Calculated properties

With DFT-r2SCAN, we obtain for Na4GeO4 in P-1 an isochoric specific heat at 298 K of 0.800 J/(g K).
Calculations on Pb₂TeO₅ in C2/c, No. 15 with DFT-r2SCAN yield an isochoric specific heat at 298 K of 0.260 J/(g K).
With r2SCAN+U, we obtain for V₂Si₂O₇ in P1̄, No. 2 an isochoric specific heat at 298 K of 0.664 J/(g K).
Calculations on Mg4TiN4 in P-1 with DFT-r2SCAN yield an isochoric specific heat at 298 K of 0.815 J/(g K).
With r2SCAN+rVV10, we obtain for Cd₂KRbP₂ in P3̄m1, No. 164 an isochoric specific heat at 298 K of 0.346 J/(g K).
With r2SCAN+rVV10, we obtain for In3AlSb4 in P-43m an isochoric specific heat at 298 K of 0.222 J/(g K).
With r2SCAN+U, we obtain for NiSrTeO₆ in P312, No. 149 an isochoric specific heat at 298 K of 0.437 J/(g K).
Calculations on M-TaNdO₄ with DFT-r2SCAN yield an isochoric specific heat at 298 K of 0.295 J/(g K).
With r2SCAN+U+rVV10, we obtain for molysite (FeCl₃) an isochoric specific heat at 298 K of 0.568 J/(g K).